compound; space group; method; lowest photon energy with direct absorption coefficient α_dir ≥ 1 μm⁻¹ [eV]; calculated onset–gap separation (E_onset − E_gap) [eV]; lowest photon energy with direct absorption coefficient α_dir ≥ 10 μm⁻¹ [eV]; 589 nm absorption coefficient due to k-conserving transitions [per μm]; ideal solar conversion efficiency of a 0.5 micron thick PV cell without phonon-assisted absorption [%]
triclinic C8H12BiCu2I5N4; P-1; r2SCAN+rVV10 shifted to the HSE06 gap; 3.19; 0.03; 3.23; 0.00; 2.8
BaBi2Ta2O9; I4/mmm; r2SCAN shifted to the HSE06 gap + SOC; 3.61; 0.53; 4.25; 0.00; 0.9